Q: What does r2SCAN+rVV10 give for Tl2SiSe3 in P-1?
A: The formation energy per atom is -0.5 eV/atom.